DFT results

Formula & Space group & System & Functional & Result \\
\hline
GaMgO₄V & No. 74 & - & r2SCAN+U & density 4.82 g cm⁻³ \\
AlHO₃Sr₂ & No. 107 & at 6 gigapascals & HSE06+BSE & binding energy of the first direct exciton 0.620 eV; optical gap (lowest bright exciton) 5.383 eV; refractive index at 589 nm including excitonic effects 2.029 \\